First-principles data

formula, symmetry, theory, remark, result
Cu3Ni2, P4132, DFT (r2SCAN), the magnetic order is undecided, total moment μ_tot 0.72 μB per formula unit
TiAl20NiBaNa2O35, P-1, DFT (r2SCAN), -, total magnetic moment per formula unit 0.00 μB
Ni9Ba2B6, R-3c, DFT (r2SCAN), -, magnetic moment 0.00 μB/formula unit
RuMn2Ca4O9, P1, r²SCAN+U, -, magnetic moment 0.00 μB per formula unit